Calculated properties

HfS3Se3Zr in No. 6 was studied in r²SCAN+rVV10, where its ΔE_f equals -1.33 eV per atom.

Within r²SCAN+rVV10, Tl(IO3)3 in R-3 is found to have a ΔE_f of -0.44 eV per atom.

Within r²SCAN+U+rVV10, F8MnV in No. 12 is found to have a ΔE_f of -2.65 eV per atom.

BaCa in Pm-3m was studied in DFT-PBE, where its ΔE_f equals 0.03 eV per atom.

Within r²SCAN+rVV10, Br2H3NSn in No. 8 is found to have a ΔE_f of -0.62 eV per atom. Experimentally, Br2H3NSn (phase not stated) has a formation enthalpy of -384 kJ/mol (single crystal).

La2Sb3 in No. 220 was studied in DFT-PBE, where its ΔE_f equals -0.84 eV per atom.

Within r²SCAN+U, O11Ti6 in No. 12 is found to have a ΔE_f of -3.24 eV per atom. In the lab, O11Ti6 (P-1) shows a formation enthalpy of -5248.1 kJ/mol (298 K).

Within r²SCAN+D4, BrF8N in No. 36 is found to have a ΔE_f of -0.82 eV per atom.

Within r²SCAN+rVV10, F4O12Te7 in No. 15 is found to have a ΔE_f of -1.36 eV per atom.

BBaOs in No. 129 was studied in DFT-r2SCAN, where its ΔE_f equals -0.21 eV per atom.

Within MS2, Au2PdSn in No. 187 (remark: doubtful: it includes the strain energy of another functional's geometry) is found to have a ΔE_f of 0.00 eV per atom.

GeS2SbY2 in No. 115 was studied in DFT-PBEsol, where its ΔE_f equals -1.49 eV per atom.

CuKS in No. 129 was studied in DFT-r2SCAN, where its ΔE_f equals -0.75 eV per atom.

Within r²SCAN+rVV10, Cr3K2S4 in No. 69 is found to have a ΔE_f of -1.07 eV per atom.

Within DFT-PBE, Al2MgSe4 in No. 82 is found to have a ΔE_f of -0.99 eV per atom.

Within DFT-r2SCAN, HgAu2O4 in I41/a is found to have a ΔE_f of -0.29 eV per atom.

BaO2STi in No. 99 was studied in DFT-r2SCAN, where its ΔE_f equals -2.77 eV per atom.

Within r²SCAN+rVV10, BrH3Sr2 in No. 164 is found to have a ΔE_f of -1.16 eV per atom.

Within DFT-r2SCAN, Cs2AgAlAs2 in Ibam is found to have a ΔE_f of -0.56 eV per atom.

Within DFT-PBE, GeRhS in No. 14 is found to have a ΔE_f of -0.55 eV per atom.

Within r²SCAN+rVV10, ZnAl2Te4 in C2/m is found to have a ΔE_f of -0.48 eV per atom.

Within DFT-PBE, ScGaN2 in P3m1 is found to have a ΔE_f of -0.98 eV per atom.

Hf3Ge in Pm-3n was studied in DFT-PBEsol, where its ΔE_f equals -0.28 eV per atom.

LaSbTe4 in No. 99 was studied in r²SCAN+D4, where its ΔE_f equals -0.82 eV per atom.

Within r²SCAN+rVV10, Hg2UO4 in C2/m is found to have a ΔE_f of -2.00 eV per atom.

Within RPBE+D3, CsPSn in No. 129 is found to have a ΔE_f of -0.10 eV per atom.

Within DFT-PBEsol, Al3P2Sb in No. 156 is found to have a ΔE_f of -0.35 eV per atom.

CaCN3H3 in No. 174 was studied in r²SCAN+rVV10, where its ΔE_f equals -0.64 eV per atom.

GeIn7IrO8 in No. 216 was studied in DFT-PBE, where its ΔE_f equals -1.30 eV per atom.

Within r²SCAN+rVV10, F3RbTl2 in No. 139 is found to have a ΔE_f of -2.19 eV per atom.

IrPdSe2 in No. 84 was studied in DFT-r2SCAN, where its ΔE_f equals -0.14 eV per atom.

As2Sr2Zn in No. 59 was studied in DFT-PBE, where its ΔE_f equals -0.96 eV per atom.